We ran PBEsol on BaSrAl$_{2}$As$_{2}$ in No. 6 and found that its conventional cell volume is 162.1 Å³ and its number of atoms in the cell is 6. When Al in No. 225 is calculated with PET-OMAD-S (machine-learned potential), the volume of the unit cell (4 atoms) is 64.72 Å³. We ran LDA on In$_{4}$GeSb$_{2}$Se in No. 121 and found that its cell volume V is 490.1 Å³ and its number of atoms in the cell is 16. When CdZnO$_{2}$ in No. 26 is calculated with MACE-MPA-0+D3(BJ) (machine-learned potential), the cell volume V is 113.6 Å³ and the number of formula units Z is 2. When TlBa2O3Br in P-6m2 is calculated with r2SCAN, the cell volume V is 167.0 Å³ and the number of formula units Z is 1. We ran r2SCAN on W$_{2}$NiP$_{3}$ in No. 12 and found that its unit cell volume is 336.0 Å³ and its number of atoms in the cell is 24. When Ba$_{6}$In$_{2}$ON in No. 225 is calculated with r2SCAN, the volume of the conventional unit cell is 1362 Å³, the number of formula units Z is 4 and the volume per atom is 34.06 Å³. We ran r2SCAN on PtNi in No. 166 and found that its cell volume V (hexagonal axes) is 80.36 Å³, its number of atoms in the cell is 6 and its volume per atom is 13.39 Å³.